| Compound | Space group | Functional | Resistivity × MFP, worst axis [×10⁻¹⁶ Ω m²] |
|---|---|---|---|
| hexagonal ZrTi6Sb6 | P6/mmm | r2SCAN meta-GGA | 26.3 |